r2SCAN predicts that Cu3 Ga4 La2 Zn1 in No. 115 has a G of 45.8 GPa, a Young's modulus (Y) of 117 GPa, a Poisson's ratio of 0.28, a volumetric mass density of 7.26 g cm⁻³, a bulk modulus −V(∂P/∂V) of 90.5 GPa and a universal elastic anisotropy index of 0.66.

r2SCAN gives B2 F10 Gd1 H1 in No. 11 a G of 23.1 GPa, a Young's modulus (Y) of 59.9 GPa, a Poisson's ratio of 0.30, a volumetric mass density of 3.81 g cm⁻³, a bulk modulus −V(∂P/∂V) of 48.3 GPa and a universal elastic anisotropy index of 1.1.

r2SCAN predicts that beta-UO$_2$(SO$_4$) has a G of 18.4 GPa, a Young's modulus (Y) of 44.9 GPa, a Poisson's ratio of 0.22, a volumetric mass density of 4.89 g cm⁻³, a bulk modulus −V(∂P/∂V) of 19.3 GPa and a universal elastic anisotropy index of 4.1. Experiment gives UO2(SO4) (phase not stated) a density of 5.24 g/cm³.

r²SCAN+rVV10 gives La4AsPSe2 in P2/m a G of 42.4 GPa, a Young's modulus (Y) of 107 GPa, a Poisson's ratio of 0.26, a volumetric mass density of 6.00 g cm⁻³, a bulk modulus −V(∂P/∂V) of 75.1 GPa and a universal elastic anisotropy index of 1.5.

r²SCAN+rVV10 gives O3 Pb1 S2 in No. 61 a G of 20.1 GPa, a Young's modulus (Y) of 52.1 GPa, a Poisson's ratio of 0.30, a volumetric mass density of 5.39 g cm⁻³, a bulk modulus −V(∂P/∂V) of 42.7 GPa and a universal elastic anisotropy index of 1.1. Measurements on it find a density of 5.18 g/cm³.

r2SCAN predicts that Y2Pt4InSi3 in P-4m2 has a G of 36.2 GPa, a Young's modulus (Y) of 101 GPa, a Poisson's ratio of 0.39, a volumetric mass density of 10.6 g cm⁻³, a bulk modulus −V(∂P/∂V) of 148 GPa and a universal elastic anisotropy index of 1.4.

r2SCAN gives C4 Ni1 Sc3 in No. 71 a G of 132 GPa, a Young's modulus (Y) of 320 GPa, a Poisson's ratio of 0.21, a volumetric mass density of 4.52 g cm⁻³, a bulk modulus −V(∂P/∂V) of 185 GPa and a universal elastic anisotropy index of 0.05.

r2SCAN predicts that Fe1 Mn6 N2 Zn1 in No. 123 has a G of 85 GPa and a Young's modulus (Y) of 208 GPa.

r2SCAN predicts that TiCo4Al3 in I4/mmm has a G of 123 GPa, a Young's modulus (Y) of 299 GPa, a Poisson's ratio of 0.22, a volumetric mass density of 6.39 g cm⁻³, a bulk modulus −V(∂P/∂V) of 176 GPa and a universal elastic anisotropy index of 0.19.

r2SCAN gives Ag3 Al4 Zn1 in No. 31 a G of 31.0 GPa, a Young's modulus (Y) of 83.9 GPa, a Poisson's ratio of 0.35, a volumetric mass density of 6.37 g cm⁻³, a bulk modulus −V(∂P/∂V) of 93.9 GPa and a universal elastic anisotropy index of 1.3.

r²SCAN+rVV10 predicts that Cu2Ga2Se3S in C2 has a G of 34 GPa and a Young's modulus (Y) of 88 GPa.

r2SCAN predicts that In4 La3 Mg4 in No. 71 has a G of 37 GPa and a Young's modulus (Y) of 90 GPa.

r2SCAN predicts that Mg3 Ni2 Y4 in No. 10 has a G of 24.6 GPa, a Young's modulus (Y) of 63.3 GPa, a Poisson's ratio of 0.29, a volumetric mass density of 4.19 g cm⁻³, a bulk modulus −V(∂P/∂V) of 49.3 GPa and a universal elastic anisotropy index of 0.56.

r²SCAN+rVV10 predicts that Bi1 Se2 Te1 Y4 in No. 10 has a G of 41.3 GPa, a Young's modulus (Y) of 104 GPa, a Poisson's ratio of 0.26, a volumetric mass density of 6.61 g cm⁻³, a bulk modulus −V(∂P/∂V) of 73.7 GPa and a universal elastic anisotropy index of 1.8.

r2SCAN gives Al3 Mo2 V4 in No. 12 a G of 73.3 GPa, a Young's modulus (Y) of 188 GPa, a Poisson's ratio of 0.29, a volumetric mass density of 6.06 g cm⁻³, a bulk modulus −V(∂P/∂V) of 146 GPa and a universal elastic anisotropy index of 0.92.

r²SCAN+rVV10 predicts that Bi2GeS4 in R-3m has a G of 25.0 GPa, a Young's modulus (Y) of 61.9 GPa, a Poisson's ratio of 0.24, a volumetric mass density of 6.05 g cm⁻³, a bulk modulus −V(∂P/∂V) of 36.3 GPa and a universal elastic anisotropy index of 1.4.